Computed values

Cr₅W₄V (space group P4/mmm) was studied in DFT-r2SCAN, where its mean interband ε2 from 800 to 2500 nm equals 35. ZnPtNi₂ (space group P4/mmm) was studied in DFT-r2SCAN, where its mean interband ε2 from 800 to 2500 nm equals 41. Within DFT-r2SCAN, Pd₃Sr₂ (space group Cmce) is found to have a mean interband ε2 from 800 to 2500 nm of 23. Within DFT-r2SCAN, CoYBN (space group P4/nmm) is found to have a mean interband ε2 from 800 to 2500 nm of 23. Within DFT-r2SCAN, NiTiScSi₂ (space group C2/m) is found to have a mean interband ε2 from 800 to 2500 nm of 30. HfZr6Ti (space group Amm2) was studied in DFT-r2SCAN, where its mean interband ε2 from 800 to 2500 nm equals 45. Within DFT-r2SCAN, CuCoLaGe₂ (space group I4̄m2) is found to have a mean interband ε2 from 800 to 2500 nm of 23. Within DFT-r2SCAN, Zn₄Ag₈Y (space group I4/mmm) is found to have a mean interband ε2 from 800 to 2500 nm of 50. Within DFT-r2SCAN, ZnPtMg₂Sr (space group I4mm) is found to have a mean interband ε2 from 800 to 2500 nm of 42. Zr₂Sc (space group P6/mmm) was studied in DFT-r2SCAN, where its mean interband ε2 from 800 to 2500 nm equals 32. Within DFT-r2SCAN, PtPd₂Ge (space group P4/mmm) is found to have a mean interband ε2 from 800 to 2500 nm of 29. Within DFT-r2SCAN, Ir₃Ca₂As₄ (space group Fmmm) is found to have a mean interband ε2 from 800 to 2500 nm of 11. Within DFT-r2SCAN, Sn₃InRh₄La₂ (space group P4̄m2) is found to have a mean interband ε2 from 800 to 2500 nm of 34. Within DFT-r2SCAN, Cu₆ZrHf (space group Pmm2) is found to have a mean interband ε2 from 800 to 2500 nm of 30. V₃TaC (space group Pnma) was studied in DFT-r2SCAN, where its mean interband ε2 from 800 to 2500 nm equals 43. Within DFT-r2SCAN, Al₄In₃MgBa₂ (space group P4̄m2) is found to have a mean interband ε2 from 800 to 2500 nm of 27. ZnNi₂Zr₂ (space group P4/mbm) was studied in DFT-r2SCAN, where its mean interband ε2 from 800 to 2500 nm equals 44. AlRuSc (space group Pnma) was studied in DFT-r2SCAN, where its mean interband ε2 from 800 to 2500 nm equals 37. Within DFT-r2SCAN, Sn₄Ir₂Y₃ (space group C2/m) is found to have a mean interband ε2 from 800 to 2500 nm of 27.